Sb2AsTe (space group No. 166)
functional: r2SCAN+rVV10
E above hull: 106 meV atom⁻¹
E_coh: 2.74 eV atom⁻¹
DOS at EF: 0.63 per eV per atom
bare Sommerfeld coefficient: 5.92 mJ/(mol K²)
crystal density: 6.77 g/cm^3
formation energy with SOC: 0.047 eV atom⁻¹

La10Ge3P3 (space group No. 189)
functional: r²SCAN
E above hull: 99 meV atom⁻¹
E_coh: 4.84 eV atom⁻¹
DOS at EF: 0.98 per eV per atom
bare Sommerfeld coefficient: 36.8 mJ/(mol K²)
crystal density: 6.11 g/cm^3